Calculated properties

| crystal | symmetry | case | method | remark | shortest Ga–X distance (X in the first shell) [Å] | distance from gallium to the furthest atom in its first coordination sphere [Å] |
|---|---|---|---|---|---|---|
| Ga₇AlN₄P₄ | P3m1 | [0001]–[112̄0] shear strain: +2.25% | r2SCAN | doubtful: the differences between the cells may be largely numerical noise or rounding | 1.942 | 2.356 |